Simulation summary

LDA+U run on MnFeS2O8 in #12, SL with (m, n) = (1, 1) finished: maximum local spin moment = 4.649 μ_B
HSE06 hybrid DFT run on Cs2TiAs2O6 in R-3m finished: calculated bandgap = 3.19 eV
HSE06 hybrid DFT run on Hg2BOF3 in #8 finished: calculated lowest direct bandgap = 3.47 eV
r2SCAN meta-GGA run on YFeGe2 in #63 (remark: the magnetic order is undecided) finished: max. atomic moment = 2.72 μ_B, spontaneous magnetization = 0.42 T, magnitude of the spin polarization at the Fermi level = 34 %, FM stabilisation energy against the most favourable competing order = 1 meV per magnetic atom
r2SCAN meta-GGA run on Ca2MgGaN3 in #8 finished: energy relative to the most stable decomposition products = 16 meV atom⁻¹
r2SCAN+rVV10 run on Sr2Cu3O4Cl2 in #139 finished: density ρ = 4.50 g/cm^3, energy relative to the most stable decomposition products = 37 meV atom⁻¹, cohesive energy = 4.57 eV atom⁻¹
rev-vdW-DF2 run on InGa2Se3 in #156, neutral In vacancy defect (Vac_{In}) (site 2 of 2), cell size N_atoms = 36 finished: calculated widest gap in the density of states around EF = 0.237 eV, calculated ε(lowest unoccupied) − ε(highest occupied) = 0.000 eV
DFT (PBE) run on PrRhBi in #62 (remark: 4f moments left out) finished: total magnetic moment per atom = 0.00 Bohr magnetons per atom